Simulation summary

r2SCAN+rVV10 predicts that CsF(110) on a Bi2Al4O9(100) substrate has a work of separation per unit area of 0.593 J/m2, a smallest cross-interface atomic separation of 2.54 Å and an interface dipole (ID) of -0.658 eV. r2SCAN+rVV10 predicts that CuGaS2(110) on a GaP(110) substrate has a work of separation per unit interface area of 1.65 J/m2, a min. cross-interface atomic distance of 2.23 Å and an interfacial dipole step Δ_dip of 0.11 eV. r2SCAN+rVV10 gives MgBr2(0001) on a RbLaSe2(10-14) substrate, fit 2 a work of separation per unit area of 0.206 J/m2, a smallest cross-interface atomic separation of 3.69 Å and an interface dipole (ID) of -0.244 eV. r2SCAN+rVV10 predicts that Sc2S3(001) on a K2Pt(110) substrate has a work of separation per unit area of 1.17 J/m2, a smallest cross-interface atomic separation of 2.51 Å and an interface dipole (ID) of 2.32 eV. r2SCAN+rVV10 predicts that PdSb2(111) on an Ir4Si5(001) substrate has a work of separation per unit area of 2.19 J/m2, a smallest cross-interface atomic separation of 2.35 Å and a ΔΦ (film relative to the substrate) of 0.27 eV. r2SCAN+rVV10 gives TaB(111) on a ZnAl2Se4(100) substrate (remark: this method failed a lab check: work of separation) a work of separation per unit area of 1.20 J/m2. r2SCAN+rVV10 gives YPt3(111) on a rhombohedral Ga2O3(0001) substrate (remark: this method failed a lab check: work of separation) a work of separation per unit area of 1.96 J/m2. r2SCAN+rVV10 gives SrAgP(10-12) on a Ca4As2O(001) substrate a work of separation per unit area of 1.01 J/m2, a smallest cross-interface atomic separation of 2.65 Å and an interface dipole (ID) of 0.83 eV. r2SCAN+rVV10 predicts that TiS2(0001) on a MgTe(10-10) substrate has a work of separation per unit area of 0.38 J/m2, a smallest cross-interface atomic separation of 2.52 Å and an interface dipole (ID) of 0.27 eV. r2SCAN+rVV10 predicts that Cu(110) on a Cu2CdGeTe4(110) substrate (remark: this method failed a lab check: work of separation) has a work of separation per unit area of 1.58 J/m2. r2SCAN+rVV10 predicts that tetragonal GeO2(100) on a Bi4Si3O12(110) substrate has a work of separation per unit area of 0.78 J/m2, a smallest cross-interface atomic separation of 1.80 Å and an interface dipole (ID) of 1.12 eV. r2SCAN+rVV10 gives ZrRu(111) on a MoSi2(110) substrate a work of separation per unit area of 4.74 J/m2, a smallest cross-interface atomic separation of 2.35 Å and a ΔΦ (film relative to the substrate) of -0.10 eV. r2SCAN+rVV10 predicts that Ru(0001) on Pd2Si(10−11) (Fe2P structure) has an interface separation energy of 3.48 J/m2, a min(W_sep, 2γ_metal) of 3.48 J/m2, an equilibrium contact angle of 86 deg and a vertical distance across the interface of 1.85 Å. r2SCAN+rVV10 gives NiAl(110) deposited on Nb-terminated NbB2(0001) an interface separation energy of 4.38 J/m2, a min(W_sep, 2γ_metal) of 4.00 J/m2, an equilibrium contact angle of 0 deg and a vertical distance across the interface of 2.13 Å. r2SCAN+rVV10 predicts that Cd(0001) deposited on Hf-terminated SrHfO3(010) (remark: this method failed a lab check: a work of adhesion's change between two substrates) has an interface separation energy of 0.73 J/m2, a min(W_sep, 2γ_metal) of 0.73 J/m2 and an equilibrium contact angle of 54 deg. r2SCAN+rVV10 gives LiI(100) on a SnF3(100) substrate a work of separation per unit area of 0.420 J/m2, a smallest cross-interface atomic separation of 1.89 Å and an interface dipole (ID) of -0.135 eV. r2SCAN+rVV10 predicts that ScGe2(010) on a body-centered cubic W(111) substrate, fit 4 has a work of separation per unit area of 4.39 J/m2, a smallest cross-interface atomic separation of 2.48 Å and a ΔΦ (film relative to the substrate) of 0.864 eV. r2SCAN+rVV10 predicts that Pca21 Bi2MoO6(100) on P63mc ZnO(11-20), fit 2 has a work of separation per unit area of 1.47 J/m2, a smallest cross-interface atomic separation of 1.96 Å and an interface dipole (ID) of 0.463 eV. r2SCAN+rVV10 gives AlInN2(100) [wurtzite (11-20)] on a BeTe(110) substrate a work of separation per unit area of 1.38 J/m2, a smallest cross-interface atomic separation of 1.53 Å and an interface dipole (ID) of -0.709 eV. r2SCAN+rVV10 predicts that RbF(100) on a BaSrTi2O6(110) [perovskite (100)] substrate has a work of separation per unit area of 1.71 J/m2, a smallest cross-interface atomic separation of 2.07 Å and an interface dipole (ID) of -2.65 eV. r2SCAN+rVV10 predicts that SiO2(101) (P4_12_12) on a Tm2O2S(0001) substrate has a work of separation per unit area of 2.30 J/m2, a smallest cross-interface atomic separation of 1.62 Å and an interface dipole (ID) of 2.54 eV. r2SCAN+rVV10 predicts that 2L-MgPSe3 (remark: this method failed a lab check: work of separation) has a separation energy per unit area of 0.235 J/m2. r2SCAN+rVV10 gives Zr2InN(10-10) on a CuInS2(101) substrate (remark: this method failed a lab check: work of separation) a work of separation per unit area of 1.66 J/m2. r2SCAN+rVV10 gives PbS(110) on an InTaO4(110) substrate a work of separation per unit area of 0.71 J/m2, a smallest cross-interface atomic separation of 2.32 Å and an interface dipole (ID) of -0.36 eV.